Conduction electrons in gold indium tin selenide AuInSnSe₃ [Cmcm] was studied in HSE06 + SOC, where its highest power factor over relaxation time (300 K) equals 9.7 ×10¹⁰ W/(m K² s), its highest power factor over relaxation time (600 K) equals 26 ×10¹⁰ W/(m K² s) and its highest power factor over relaxation time (900 K) equals 42 ×10¹⁰ W/(m K² s). Within r²SCAN + SOC, p-type conduction in lithium triniobate [Cmcm] (remark: The holes are so heavy that they may hop rather than move in bands, which the calculation assumes) is found to have a highest power factor over relaxation time (300 K) of 10 ×10¹⁰ W/(m K² s), a highest power factor over relaxation time (600 K) of 15 ×10¹⁰ W/(m K² s) and a highest power factor over relaxation time (900 K) of 17 ×10¹⁰ W/(m K² s). Within r²SCAN + SOC, holes in SnS2 [Fd-3m] is found to have a highest power factor over relaxation time (300 K) of 75 ×10¹⁰ W/(m K² s), a highest power factor over relaxation time (600 K) of 100 ×10¹⁰ W/(m K² s) and a highest power factor over relaxation time (900 K) of 110 ×10¹⁰ W/(m K² s). Conduction electrons in silver zinc rhodium fluoride AgZnRhF₆ [P3̄1c] was studied in r²SCAN + SOC (remark: The electrons are so heavy that they may hop rather than move in bands, which the calculation assumes), where its highest power factor over relaxation time (300 K) equals 15 ×10¹⁰ W/(m K² s) and its highest power factor over relaxation time (900 K) equals 16 ×10¹⁰ W/(m K² s). Conduction electrons in InVO₂(SeO₃)₂ [Pm] was studied in r²SCAN + SOC, where its highest power factor over relaxation time (300 K) equals 13 ×10¹⁰ W/(m K² s), its highest power factor over relaxation time (600 K) equals 19 ×10¹⁰ W/(m K² s) and its highest power factor over relaxation time (900 K) equals 22 ×10¹⁰ W/(m K² s). P-type conduction in In₄SeS₃ [Pmn2₁] was studied in HSE06 + SOC, where its highest power factor over relaxation time (300 K) equals 15 ×10¹⁰ W/(m K² s), its highest power factor over relaxation time (600 K) equals 24 ×10¹⁰ W/(m K² s) and its highest power factor over relaxation time (900 K) equals 25 ×10¹⁰ W/(m K² s). Within HSE06 + SOC, p-type conduction in rock-salt calcium selenide [Fm3̄m] is found to have a highest power factor over relaxation time (with a coefficient of at least 100 microvolt per K, 900 K) of 28 ×10¹⁰ W/(m K² s). Within HSE06 + SOC, conduction electrons in alpha-boron trioxide is found to have a highest power factor over relaxation time (300 K) of 10 ×10¹⁰ W/(m K² s), a highest power factor over relaxation time (600 K) of 25 ×10¹⁰ W/(m K² s) and a highest power factor over relaxation time (900 K) of 38 ×10¹⁰ W/(m K² s).